DFT results

DFT (r2SCAN) predicts that Fe3 Mn4 Mo1 (Fmmm, #69) has a magnetic moment of 6.63 μB/formula unit. DFT (r2SCAN) gives Ba2 Ru2 Sb4 Zn1 (I4mm, #107) a magnetic moment of 0.00 μB/formula unit. DFT (r2SCAN) gives In3 Rh5 (Cmmm, #65) a magnetic moment of 0.00 μB/formula unit. PW91 predicts that PdNi (R-3m) has a magnetic moment of 1.04 μB/formula unit. r2SCAN+rVV10 predicts that MnS (P42/mnm) has a magnetic moment of 0.00 μB/formula unit. WC predicts that Co1 Ga1 Ni2 (P4/mmm, #123) has a magnetic moment of 1.95 μB/formula unit. r2SCANh gives Cu2 Hg1 Se3 Sn1 Te1 (Cm, #8) a magnetic moment of 0.00 μB/formula unit. DFT (r2SCAN) gives Ti5Ga2C3 (R-3m) a magnetic moment of 0.00 μB/formula unit. WC predicts that Fe7 Pb1 (I4/mmm, #139) (remark: another spin order may be lower) has a magnetic moment of 15.96 μB/formula unit. revPBE predicts that Ti5Ge3 (P63/mcm) has a magnetic moment of 0.00 μB/formula unit. r2SCAN+rVV10 gives Cl1 F1 Mn1 (P4/mmm, #123) a magnetic moment of 0.00 μB/formula unit. DFT (PBEsol) gives Cu2 Pd2 Sn2 Zn3 (R-3m, #166) a magnetic moment of 0.00 μB/formula unit. r2SCAN+rVV10 predicts that Bi2NiO4 (P21/c) has a magnetic moment of 0.00 μB/formula unit. r2SCAN+U predicts that Fe3 Nd4 O12 (R-3, #148) (remark: 4f moments left out; the magnetic order is undecided) has a magnetic moment of 12.00 μB/formula unit. hybrid DFT (HSE06) predicts that orthorhombic CaZrO3 (Pnma) has a magnetic moment of 0.00 μB/formula unit. B3LYP predicts that gadolinium scandate (P-3m1, #164) (remark: another spin order may be lower) has a magnetic moment of 7.0 μB/formula unit.